* Ti5MnRh6 (space group P2/m): PBEsol+DMFT largest local d moment surviving at long times in the paramagnet 3.802 μ_B, maximum instantaneous local moment of a d shell 3.921 μ_B
* Ti5Pd (space group Cmmm), uniaxial ε_[100] = +3%, ε_⊥ = 0: r2SCAN meta-GGA (remark: without LO-TO splitting) highest Γ-point phonon frequency 254 cm^-1
* BaSnO3 (110) deposited on ZnWO4 (110): r2SCAN+rVV10 with HSE06 band edges valence band offset ΔE_v (positive if lower in ZnWO4) 1.05 eV, conduction band offset ΔE_c (positive if lower in ZnWO4) -0.716 eV
* Fe2CuGa (space group I4/mmm): r2SCAN meta-GGA partial DOS of Fe 3d states at E_F per eV and Fe atom 0.44, partial DOS of Cu 3d states at E_F per eV and Cu atom 0.087, partial DOS of Ga 4s states at E_F per eV and Ga atom 0.038, partial DOS of Ga 4p states at E_F per eV and Ga atom 0.23
* Cu2MoO6 (space group C2/m): r2SCAN+rVV10 theoretical direct band gap 0.36 eV
* Y3Pd2PtSn3 (space group P-62m): r2SCAN meta-GGA imaginary part of the interband dielectric function at 3 eV 19, imaginary part of the interband dielectric function at 5 eV 8.3
* ScRu2Si (space group Fm-3m): r2SCAN meta-GGA absorption cross section per unit volume of a small sphere in water from 400 to 700 nm 11 μm²/μm³, absorption cross section per unit volume of a small sphere in water from 700 to 1350 nm 10 μm²/μm³
* In3GaAl2P6 (space group Pmm2): PET-OMAD-S (machine-learned potential) compression modulus 73 GPa
* a-N52Si48 (ρ = 2.982 g/cm³): r2SCAN+rVV10 (remark: a learned potential made the glass; this method failed its lab check; its conductivities tend to be low) thermal conductivity (Allen-Feldman, 300 K) 1.34 W m-1 K-1, thermal diffusivity κ/(ρc) at 300 K 0.648 mm²/s
* FeCu4S4 (space group I-42m), +3% uniaxial strain along [001], other dimensions held: r2SCAN meta-GGA (remark: without LO-TO splitting) highest Γ-point phonon frequency 351 cm^-1
* CuAu2Zn8 (space group C2/m): r2SCAN meta-GGA real part of the dielectric constant at a wavelength of 633 nm -17, ε_2 at 633 nm 13
* Ac2NiSnO6 (space group P2_1/c): r2SCAN+U net magnetization 0.00 μB/atom
* defect chalcopyrite HgIn2Te4: r2SCAN and r2SCAN+rVV10 (remark: signs depend on the cell's orientation) bare electronic contribution to r41 -6.16 pm/V, bare electronic contribution to r63 -6.04 pm/V, bare electronic contribution to r51 0.88 pm/V, bare electronic contribution to r13 0.86 pm/V
* La6UO12 (space group R-3), at 600 kelvin: r2SCAN meta-GGA 50% quantile of the κ_L-weighted phonon frequency distribution for a 100 nm grain size 56 cm^-1, 90% quantile of the κ_L-weighted phonon frequency distribution for a 100 nm grain size 162 cm^-1
* CaIrGa4 (space group Pmma): r2SCAN meta-GGA unscreened plasma energy of the conduction electrons 3.79 eV, lowest bare plasma energy over all polarisations 3.26 eV, lowest plasmon excitation energy 14.54 eV, solar absorptance of an opaque sample 46 %, visible light transmittance of a 10 nm film 14 %, width of the hyperbolic frequency range 0.00 eV
* KAgAuBr6 (space group P1): r2SCAN+rVV10 formation energy from the elements -0.58 eV/atom
* Mn4Cr6Si2Te15 (space group P31m): r2SCAN+rVV10 theoretical VBM–CBM gap 0.00 eV
* C10H14CdN4O4 (space group P-1): r2SCAN+rVV10 closest N–H contact distance 1.04 angstrom, closest C–H contact distance 1.08 angstrom, closest C–O contact distance 1.26 angstrom, closest C–N contact distance 1.34 angstrom, closest Cd–N contact distance 2.28 angstrom
* VNbC2 (space group P-6m2): MACE-MPA-0 (machine-learned potential) Hill-averaged shear modulus G_H 54.16 GPa, Young's modulus (Voigt–Reuss–Hill average) 149.5 GPa, c11 248.4 GPa, c12 221.0 GPa, c13 108.1 GPa, c33 518.4 GPa
* CuIn4SnS8 (space group R3m): r2SCAN meta-GGA DOS(E_F) 0.18 per eV per atom
* Ca8N2P2TeSe (space group Amm2): r2SCAN meta-GGA frequency of the lowest Γ-point optical mode (negative values denote imaginary frequencies) -28.28 cm^-1
* a-ZnO-SnO2-In2O3 (26.2 mol% SnO2 and 9.3 mol% In2O3, balance ZnO): r2SCAN+rVV10 (remark: a learned potential made the glass) ρ 6.214 g/cc, Young's modulus E 113.147 GPa, mean cation coordination number 4.922, average bond length 2.048 angstrom, energy of formation -1.656 eV/atom
* MgTeO4 (space group Cmmm), at 300 K: r2SCAN meta-GGA median group velocity of heat-carrying phonons along the direction of lowest thermal conductivity 2.3 km/s, median heat-carrier lifetime in the least thermally conductive direction 16 ps
* rutile SnO2 (space group P4_2/mnm), tin–oxygen divacancy: r2SCAN meta-GGA (remark: the host may rearrange around v_O–v_Sn(+1); v_O–v_Sn can rearrange into a lower defect) transition level ε(+1/-1) measured from the VBM 0.66 eV